Computed values

With r2SCAN, we obtain for Y$_{2}$GeSi (space group P2$_{1}$/m) a formation energy of -0.9 eV per atom.

With r²SCAN+rVV10, we obtain for GaTiSbO$_{6}$ (space group Imm2) a formation energy of -2.4 eV per atom.

With rVV10, we obtain for a two-dimensional crystal of CoFCl (space group P2$_{1}$/m) (1 layer thick) a formation energy of -1.2 eV per atom.

Calculations on CaVZnF$_{6}$ (space group P312) with r2SCAN yield a formation energy of -3.3 eV per atom.

Calculations on FeRu$_{3}$ (space group Pmmn) with r2SCAN yield a formation energy of 0.1 eV per atom.

With r²SCAN+rVV10, we obtain for Ca2HgZnS4 (space group I-42m) a formation energy of -1.3 eV per atom.

Calculations on InGa$_{3}$O$_{6}$ (space group Cm) with r²SCANh yield a formation energy of -2.0 eV per atom.

With optB88-vdW, we obtain for Ba$_{3}$V$_{2}$O$_{8}$ (space group R-3m) a formation energy of -3.2 eV per atom.

With r2SCAN, we obtain for Ba2BiMgO6 (space group Fm-3m) a formation energy of -2.2 eV per atom.

Calculations on DyPdTl (space group P-62m) with r2SCAN yield a formation energy of -0.7 eV per atom.

With r2SCAN, we obtain for Ti$_{4}$Ir$_{7}$Ge$_{6}$ (space group Im-3m) a formation energy of -0.6 eV per atom.

With r²SCAN+rVV10, we obtain for K$_{3}$Na$_{2}$SiP$_{3}$ (space group Cmce) a formation energy of -0.6 eV per atom.

With r2SCAN, we obtain for BaRhIn$_{5}$ (space group P4/mmm) a formation energy of -0.4 eV per atom.

Calculations on SrV$_{3}$O$_{7}$ (space group Pmmn) with HSE06 yield a formation energy of -2.8 eV per atom.

Calculations on Y$_{2}$CrAuC (space group P4/mmm) with r2SCAN yield a formation energy of -0.5 eV per atom.

With r2SCAN, we obtain for RuAs4 (space group P21/c) a formation energy of -0.2 eV per atom.

Calculations on AlY$_{3}$C (space group Pm-3m) with r2SCAN yield a formation energy of -0.6 eV per atom.

Calculations on PbSi6C (space group P3m1) with PBEsol yield a formation energy of 0.4 eV per atom.

Calculations on Nb$_{2}$Cd$_{3}$Ir$_{3}$ (space group R-3m) (periodic 1/1 multilayer) with PBEsol yield a formation energy of 0.1 eV per atom.

Calculations on Cs2Ba2PuO6 (space group C2/m) with r2SCAN yield a formation energy of -2.6 eV per atom.

Calculations on Hf$_{2}$Zr$_{3}$In (space group P4/mmm) with PBEsol yield a formation energy of -0.1 eV per atom.

Calculations on a random alloy of Gd0.5Bi0.5VO4 (space group I41/amd) with r2SCAN yield a formation energy of -2.7 eV per atom.

Calculations on Pt$_{5}$Au (space group P4/mmm) with r2SCAN yield a formation energy of 0.0 eV per atom.

Calculations on SrNi$_{2}$V$_{2}$O$_{8}$ (space group R-3) with r²SCAN+U yield a formation energy of -2.3 eV per atom.